Calculated properties

* Li4Rb3KTe4 (Fmm2, orthorhombic): r²SCAN unit cell volume 1537 Å³, number of formula units Z 4